First-principles data

At the r2SCAN level, Ni5Si (space group Cm, no. 8) shows a distance to the convex hull of 108 meV atom⁻¹, a cohesive energy of the solid of 4.84 eV atom⁻¹, a D(E_F) of 1.10 per eV per atom, a Sommerfeld parameter γ from the bare DOS at E_F of 15.54 mJ/(mol K²) and a crystal density of 8.47 g/cc.
At the r2SCAN, quasi-harmonic to first order, at constant pressure, with the electrons' part, if any level, SrLaGa3O7 (space group Cmm2) shows a constant-pressure heat capacity C_p at room temperature computed with the r2SCAN functional of 236 J/(mol K).
According to PBEsol+DMFT, TiPt2Al4 (space group R-3m, no. 166) has a Sommerfeld coefficient of 21.693 mJ/(mol K²).
According to r2SCAN+rVV10, Ti2PSe2 (space group R-3m, no. 166) has a distance to the convex hull of 14 meV atom⁻¹, a cohesive energy of the solid of 5.06 eV atom⁻¹, a D(E_F) of 0.40 per eV per atom, a Sommerfeld parameter γ from the bare DOS at E_F of 4.70 mJ/(mol K²) and a crystal density of 4.94 g/cc.
According to r2SCAN, ZrTi2 (space group Cmcm, no. 63) has a distance to the convex hull of 73 meV atom⁻¹, a cohesive energy of the solid of 4.95 eV atom⁻¹, a D(E_F) of 0.85 per eV per atom, a Sommerfeld parameter γ from the bare DOS at E_F of 6.00 mJ/(mol K²) and a crystal density of 5.34 g/cc.
According to PBEsol+DMFT, CoNiAgIr (space group Pmm2, no. 25) (uniaxially strained by +1% along [010]) has a Sommerfeld coefficient of 64.56 mJ/(mol K²).
According to r2SCAN, Sr2ZrPt4Sn3 (space group P-4m2, no. 115) has a distance to the convex hull of 101 meV atom⁻¹, a cohesive energy of the solid of 5.07 eV atom⁻¹, a D(E_F) of 0.54 per eV per atom, a Sommerfeld parameter γ from the bare DOS at E_F of 12.6 mJ/(mol K²), a crystal density of 10.05 g/cc and a formation energy with SOC of -0.867 eV atom⁻¹.
According to r2SCAN, La3YGe2 (space group Immm, no. 71) has a distance to the convex hull of 62 meV atom⁻¹, a cohesive energy of the solid of 4.67 eV atom⁻¹, a D(E_F) of 0.66 per eV per atom, a Sommerfeld parameter γ from the bare DOS at E_F of 9.42 mJ/(mol K²) and a crystal density of 6.08 g/cc.
At the r2SCAN, harmonic, at constant volume level, PrCu16Zn7AlGe7S32 (space group Cm, no. 8) shows an isochoric heat capacity at 298 K from r2SCAN harmonic lattice dynamics of 1440 J/(mol K).
At the r2SCAN level, Hf2Nb2C3N (space group Pmmm, no. 47) shows a min. optical phonon freq. at Γ (imag. as negative) of 125.6 cm-1, a coefficient of linear expansion at room temperature averaged over the three principal axes of 5.947 ppm/K, a mode-averaged Grüneisen parameter at room temperature of 1.834, a C_p(300 K) of 153.76 J/(mol K) and an entropy at 298.15 K of 158.80 J/(mol K).
According to r2SCAN, Pd4Zn2InSn (space group P4/mmm, no. 123) has a distance to the convex hull of 47 meV atom⁻¹, a cohesive energy of the solid of 3.65 eV atom⁻¹, a D(E_F) of 0.34 per eV per atom, a Sommerfeld parameter γ from the bare DOS at E_F of 6.32 mJ/(mol K²), a crystal density of 10.35 g/cc and a formation energy with SOC of -0.516 eV atom⁻¹.
At the r2SCAN level, CaMg2Cu2Si2 (space group R-3m, no. 166) shows a distance to the convex hull of 31 meV atom⁻¹, a cohesive energy of the solid of 3.57 eV atom⁻¹, a D(E_F) of 0.21 per eV per atom, a Sommerfeld parameter γ from the bare DOS at E_F of 3.43 mJ/(mol K²) and a crystal density of 3.60 g/cc.
At the r2SCAN level, Sc3PtN (space group Pm-3m, no. 221) shows a distance to the convex hull of 93 meV atom⁻¹, a cohesive energy of the solid of 5.92 eV atom⁻¹, a D(E_F) of 0.60 per eV per atom, a Sommerfeld parameter γ from the bare DOS at E_F of 7.10 mJ/(mol K²), a crystal density of 6.96 g/cc and a formation energy with SOC of -1.409 eV atom⁻¹.
According to PBEsol+DMFT, Ni2Pt2Ag5 (space group Immm, no. 71) has a Sommerfeld coefficient of 31.590 mJ/(mol K²).
At the r2SCAN level, V2Zn (space group P21/m) shows a distance to the convex hull of 21 meV atom⁻¹, a cohesive energy of the solid of 3.65 eV atom⁻¹, a D(E_F) of 0.73 per eV per atom, a Sommerfeld parameter γ from the bare DOS at E_F of 5.16 mJ/(mol K²) and a crystal density of 6.68 g/cc.
According to r2SCAN, PdAg5Au4 (space group P4/mmm, no. 123) has a distance to the convex hull of 18 meV atom⁻¹, a cohesive energy of the solid of 3.29 eV atom⁻¹, a D(E_F) of 0.28 per eV per atom, a Sommerfeld parameter γ from the bare DOS at E_F of 6.6 mJ/(mol K²), a crystal density of 13.94 g/cc and a formation energy with SOC of -0.079 eV atom⁻¹.
At the r2SCAN level, HfCoGa2 (space group I4mm, no. 107) shows a distance to the convex hull of 0.0 meV atom⁻¹, a cohesive energy of the solid of 4.67 eV atom⁻¹, a D(E_F) of 0.41 per eV per atom, a Sommerfeld parameter γ from the bare DOS at E_F of 3.84 mJ/(mol K²), a crystal density of 10.54 g/cc and a formation energy with SOC of -0.479 eV atom⁻¹.
Experimentally, Nb2SnC (P63/mmc) has a Sommerfeld coefficient of 3.148 mJ/(mol K²) (MAX phase, low-temperature heat capacity). At the r2SCAN level, niobium tin carbide MAX phase shows a SC gap of 0.17 meV, a relative width of the superconducting gap distribution of 55 %, a London length λ_L of 43 nm, a SC coherence length (ξ) of 570 nm, a renormalized Sommerfeld coefficient γ_0(1 + λ_ep) of 5.5 mJ/(K² mol of formula units) and a N(E_F) for both spins of 0.40 per eV per atom.
According to r2SCAN, Ba2AuIn7 (space group P4mm, no. 99) has a distance to the convex hull of 0.0 meV atom⁻¹, a cohesive energy of the solid of 2.99 eV atom⁻¹, a D(E_F) of 0.35 per eV per atom, a Sommerfeld parameter γ from the bare DOS at E_F of 8.2 mJ/(mol K²), a crystal density of 7.30 g/cc and a formation energy with SOC of -0.573 eV atom⁻¹.
According to r2SCAN, Cu3CoSe4 (space group P-43m, no. 215) has a distance to the convex hull of 59 meV atom⁻¹, a cohesive energy of the solid of 3.52 eV atom⁻¹, a D(E_F) of 0.38 per eV per atom, a Sommerfeld parameter γ from the bare DOS at E_F of 7.20 mJ/(mol K²) and a crystal density of 5.72 g/cc.
According to r2SCAN, La4Ni2Ag5 (space group P2/m, no. 10) has a distance to the convex hull of 48 meV atom⁻¹, a cohesive energy of the solid of 3.83 eV atom⁻¹, a D(E_F) of 0.73 per eV per atom, a Sommerfeld parameter γ from the bare DOS at E_F of 18.9 mJ/(mol K²) and a crystal density of 7.68 g/cc.
According to r2SCAN, Ba3In2Ga3 (space group P6_3/mmc, no. 194) has a distance to the convex hull of 50 meV atom⁻¹, a cohesive energy of the solid of 2.97 eV atom⁻¹, a D(E_F) of 0.40 per eV per atom, a Sommerfeld parameter γ from the bare DOS at E_F of 7.60 mJ/(mol K²) and a crystal density of 5.78 g/cc.
According to r2SCAN, Sc8C3As2 (space group C2/m, no. 12) has a distance to the convex hull of 109 meV atom⁻¹, a cohesive energy of the solid of 5.49 eV atom⁻¹, a D(E_F) of 0.59 per eV per atom, a Sommerfeld parameter γ from the bare DOS at E_F of 18.2 mJ/(mol K²) and a crystal density of 3.61 g/cc.
According to PBEsol+DMFT, Hf5TiZr2O2 (space group I4/mmm) has a Sommerfeld coefficient of 17.15 mJ/(mol K²).